Crystal  Symmetry  Case  Theory  Maximum first-shell F–neighbour separation r_max [angstrom]
InAg2F5  Cmcm  biaxially strained by -0.5% in the (010) plane  r2SCAN  2.410